Computed values

* Li<sub>2</sub>La<sub>2</sub>Co<sub>15</sub> (R-3m): r2SCAN meta-GGA cell volume V (hexagonal axes, Z = 3) 764.9 Å³
* MgZrTe<sub>2</sub> (P6<sub>3</sub>/mmc): MACE-MPA-0+D3(BJ) (machine-learned potential) cell volume V (8 atoms) 191.5 Å³
* PbVO<sub>3</sub> (P4/mmm): r2SCAN+rVV10 cell volume V 57.12 Å³, number of atoms in the cell 5
* YFe<sub>2</sub>NiGa<sub>4</sub> (R-3m): SevenNet-l3i5 (machine-learned potential) cell volume V (hexagonal axes) 367.9 Å³, number of atoms in the cell 24, volume per atom 15.33 Å³
* Sn3Ge3Si2 (Fmm2): optB88-vdW cell volume V 881.3 Å³, number of formula units Z 4
* AgRu<sub>2</sub> (I4/mcm): r2SCAN+SOC cell volume V 191.1 Å³, number of atoms in the cell 12, volume per atom 15.93 Å³
* BaGa<sub>2</sub>PbO<sub>6</sub> (R-3): r2SCAN+D3(BJ) cell volume V (hexagonal axes, 30 atoms) 467.3 Å³
* BaAl(BO<sub>3</sub>)F<sub>2</sub> (P-62c): r2SCAN meta-GGA cell volume V 193.8 Å³, number of atoms in the cell 16
* TaPd2Ga (P4/mmm): r2SCAN meta-GGA cell volume V (4 atoms) 60.82 Å³, volume per atom 15.21 Å³
* CoGa<sub>3</sub> (P4<sub>2</sub>/mnm): r2SCAN meta-GGA cell volume V 244.5 Å³, number of formula units Z 4
* RuCo<sub>2</sub>Ga (Fm-3m): HSE06 hybrid DFT cell volume V (Z = 4) 203.7 Å³
* La<sub>2</sub>Cu<sub>3</sub>ZnGe<sub>4</sub> (P-4m2): r2SCAN meta-GGA cell volume V 184.1 Å³, number of atoms in the cell 10, volume per atom 18.41 Å³
* Bi3O2(PO4)2 (P-1): r2SCAN meta-GGA cell volume V 393.3 Å³, number of atoms in the cell 30, volume per atom 13.11 Å³
* FeRh<sub>2</sub>Ir<sub>2</sub> (Immm): r2SCAN meta-GGA cell volume V 136.4 Å³, number of formula units Z 2, volume per atom 13.64 Å³
* C<sub>11</sub>H<sub>17</sub>NSe<sub>3</sub> (P1): r2SCAN+D4 (remark: doubtful: the cell isn't fully relaxed) cell volume V 335.1 Å³, number of formula units Z 1
* In<sub>3</sub>GaSe<sub>3</sub>S (Pmc2<sub>1</sub>): rVV10 cell volume V 459.7 Å³, number of atoms in the cell 16, volume per atom 28.73 Å³
* SrLaO<sub>4</sub> (C2/m): GGA-PBEsol cell volume V (24 atoms) 376.8 Å³, volume per atom 15.70 Å³
* SiO<sub>2</sub> (P6<sub>3</sub>22): non-SCC DFTB (tight binding) cell volume V 176.8 Å³, number of formula units Z 4
* MgMnF<sub>6</sub> (R-3): r2SCAN meta-GGA cell volume V (hexagonal axes, Z = 3) 280.8 Å³, volume per atom 11.70 Å³
* Ti<sub>4</sub>AuZn (P4/mmm): vdW-DF3-opt2 cell volume V (6 atoms) 97.82 Å³, volume per atom 16.30 Å³
* GeSeS (P2<sub>1</sub>/c): r2SCAN+D4 cell volume V (Z = 4) 318.1 Å³
* Nb<sub>2</sub>V<sub>2</sub>N<sub>5</sub> (C2/m): r2SCAN meta-GGA cell volume V (Z = 2) 188.3 Å³
* ZnHg<sub>2</sub>SSe<sub>2</sub> (Cmc2<sub>1</sub>): r2SCAN meta-GGA cell volume V 620.9 Å³, number of formula units Z 4
* Au5Sn (C2/m): GGA-PBEsol cell volume V (Z = 2) 214.8 Å³